Simulation summary

[r2SCAN] Ac₂Ni₂In [Cmmm]: ρλ product along the least favorable axis = 26.9 ×10⁻¹⁶ Ω m²
[r2SCAN] V₃Co₇ [C2/m]: ρλ product along the least favorable axis = 19.3 ×10⁻¹⁶ Ω m², transport spin polarisation = -38 %
[r2SCAN] TiNiZn [P-62m]: ρλ product along the least favorable axis = 24.4 ×10⁻¹⁶ Ω m²
[r2SCAN] ScPdPt2 [P4/mmm]: ρλ product along the least favorable axis = 11.8 ×10⁻¹⁶ Ω m²
[r2SCAN] LaNi2Al2 [Fddd]: ρλ product along the least favorable axis = 19.8 ×10⁻¹⁶ Ω m²
[r2SCAN] Mn₆C₂N [P3̄1m]: ρλ product along the least favorable axis = 16.3 ×10⁻¹⁶ Ω m², transport spin polarisation = 21 %
[r2SCAN] LaPtAl11 [C2/m]: ρλ product along the least favorable axis = 15.5 ×10⁻¹⁶ Ω m²
[r²SCAN+rVV10] BaLaCu₂Sb₂ [P3̄m1]: ρλ product along the least favorable axis = 722 ×10⁻¹⁶ Ω m²
[r2SCAN] LaSc₂Ag₂Sn₂ [R3̄m]: ρλ product along the least favorable axis = 29.2 ×10⁻¹⁶ Ω m²
[r2SCAN] MnNi₂Pd₆ [C2/m]: ρλ product along the least favorable axis = 16.5 ×10⁻¹⁶ Ω m², transport spin polarisation = 55 %
[r2SCAN] Au₄Be₃ [I4/mmm]: ρλ product along the least favorable axis = 24.4 ×10⁻¹⁶ Ω m²
[r2SCAN] MoFe₁₄Si [Cmmm]: ρλ product along the least favorable axis = 22.1 ×10⁻¹⁶ Ω m², transport spin polarisation = 34 %
[r2SCAN] ScMnGa₂ [Cmcm]: ρλ product along the least favorable axis = 22.4 ×10⁻¹⁶ Ω m², transport spin polarisation = 2 %
[r2SCAN] La₂Rh₃Sn₅ [Ibam]: ρλ product along the least favorable axis = 44.8 ×10⁻¹⁶ Ω m²
[r2SCAN] FeRhIr [I4mm]: ρλ product along the least favorable axis = 12.1 ×10⁻¹⁶ Ω m²
[r2SCAN] SrMgZnGa2 [I-4m2]: ρλ product along the least favorable axis = 16.5 ×10⁻¹⁶ Ω m²